Computed values

CHGNet 0.3.0 (machine-learned potential) gives TaNi2LaO6 (R3, no. 146) a unit cell volume (hexagonal axes, 30 atoms) of 363.3 Å³.
r²SCAN gives TiW18O38 (P3) a unit cell volume (57 atoms) of 621.9 Å³ and a volume per atom of 10.91 Å³.
r²SCAN gives AuCu4Pd5Ni2 (Pmma, no. 51) a unit cell volume of 319.7 Å³ and a number of atoms in the cell of 24.
r²SCAN predicts that Hf3CoTe6 (R-3, no. 148) has a unit cell volume (hexagonal axes, Z = 3) of 812.7 Å³ and a volume per atom of 27.09 Å³.
r²SCAN gives HfZrNiS4 (Cm) a unit cell volume of 267.9 Å³ and a number of atoms in the cell of 14.
r²SCAN predicts that scandium aluminate (Cm, no. 8) has a unit cell volume of 215.8 Å³, a number of formula units Z of 4 and a volume per atom of 10.79 Å³.
r²SCAN gives NiGeTe (Pca21) a unit cell volume (12 atoms) of 223.2 Å³ and a volume per atom of 18.60 Å³.
rev-vdW-DF2 gives TlAl2PS2 (P-4m2) a unit cell volume (6 atoms) of 134.7 Å³.
r²SCAN predicts that Li2GeTeO6 (P-31c, no. 163) has a unit cell volume of 209.0 Å³, a number of formula units Z of 2 and a volume per atom of 10.45 Å³.
r²SCAN gives RuNi4W (Cmmm, no. 65) a unit cell volume of 141.8 Å³ and a number of formula units Z of 2.
r²SCAN gives K2CdZnBi2 (P-6m2) a unit cell volume of 213.8 Å³, a number of atoms in the cell of 6 and a volume per atom of 35.64 Å³.
r²SCAN gives LiPF6 (P42nm) a unit cell volume of 170.7 Å³, a number of formula units Z of 2 and a volume per atom of 10.67 Å³.
B3LYP gives Ti2GeC MAX phase (P63/mmc, no. 194) a unit cell volume of 108.5 Å³ and a number of atoms in the cell of 8.
r²SCAN gives ruthenium metal (R-3m, no. 166) a unit cell volume (hexagonal axes) of 121.8 Å³, a number of atoms in the cell of 9 and a volume per atom of 13.53 Å³.
MACE-MPA-0 (machine-learned potential) gives AlCsH2 (Cmcm, no. 63) a unit cell volume of 385.0 Å³ and a number of atoms in the cell of 16.
r²SCAN predicts that rubidium fluorosilicate (Fm-3m, no. 225) has a unit cell volume of 589.6 Å³ and a number of atoms in the cell of 36.
HSE06+D3(BJ) predicts that TaZr2Se2S3Te (Cm, no. 8) has a unit cell volume of 397.6 Å³, a number of atoms in the cell of 18 and a volume per atom of 22.09 Å³.
r²SCAN predicts that AlIn3N3P (P3m1, no. 156) has a unit cell volume (Z = 1) of 131.0 Å³ and a volume per atom of 16.37 Å³.
r2SCAN+rVV10 gives MnCl2·2H2O (C2/m, no. 12) a unit cell volume of 225.2 Å³ and a number of formula units Z of 2.
r²SCAN gives VSn2GaO6 (R3, no. 146) a unit cell volume (hexagonal axes, 30 atoms) of 351.3 Å³ and a volume per atom of 11.71 Å³.
MACE-MPA-0+D3(BJ) (machine-learned potential) gives AlBiSc2O6 (P-6m2, no. 187) a unit cell volume (10 atoms) of 129.8 Å³.
HSE06 gives Al6Rh3Ni2Co (Pm, no. 6) a unit cell volume (Z = 1) of 150.8 Å³.
HSE06 predicts that In5Fe (I4/mcm, no. 140) has a unit cell volume (Z = 4) of 577.9 Å³.
PBE gives SnMg3O4 (C2/m, no. 12) a unit cell volume of 190.0 Å³ and a number of formula units Z of 2.